DFT results

With r2SCAN+U, we obtain for CaV3O7 in Pnma a hole effective mass along the c axis of 4.3 m₀ and a m_h* (∥ b) of 23 m₀.
Calculations on Te₂SO₇ in Pmn2₁, #31 with r2SCAN+rVV10 yield an a-axis hole effective mass of 1.3 m₀, a hole effective mass along the c axis of 3.1 m₀ and a m_h* (∥ b) of 7.5 m₀.
With r2SCAN+rVV10, we obtain for Rh₂SeSCl₂ in Cm, #8 a hole effective mass at 19° from the a axis of 0.84 m₀, a m_h* (∥ b) of 2.2 m₀ and a m_h* (19° from c*) of 4.0 m₀.
Calculations on ScCuY₂Te₅ in Cmc2₁, #36 with r2SCAN+rVV10 yield an a-axis hole effective mass of 0.20 m₀, a hole effective mass along the c axis of 0.94 m₀ and a m_h* (∥ b) of 1.1 m₀.